W3Mo2O15 [Cc], (010) surface by HSE06, as a correction to r2SCAN+rVV10 -> surface ionization potential from the HSE06 hybrid functional 9.67 eV, HSE06 electron affinity of the most stable surface 6.10 eV
Ag1 Cl3 Cs2(0 1 2) slab [#62], against: InP by HSE06, as a correction to r2SCAN+rVV10 (remark: about 0.5 eV more on a face of like energy) -> surface ionization potential from the HSE06 hybrid functional 6.36 eV, surface EA (HSE06) 1.80 eV
Ni1 O4 S1(1 1 2) slab [#63] by HSE06, as a correction to r2SCAN+U+rVV10 -> surface ionization potential from the HSE06 hybrid functional 9.07 eV, surface EA (HSE06) 4.00 eV
stannite Ag$_2$CdGeSe$_4$(0 0 1) slab [#121] by HSE06, as a correction to r2SCAN+rVV10 -> surface ionization potential from the HSE06 hybrid functional 5.41 eV, surface EA (HSE06) 4.54 eV
Li5 Mg1 Na1 Te4(2 2 1) slab [#15], against: InP by HSE06, as a correction to r2SCAN+rVV10 -> surface ionization potential from the HSE06 hybrid functional 5.04 eV, surface EA (HSE06) 1.68 eV
Cd4 Hg1 Te5(1 2 0) slab [#82] by HSE06, as a correction to r2SCAN+rVV10 -> surface ionization potential from the HSE06 hybrid functional 5.64 eV, surface EA (HSE06) 4.41 eV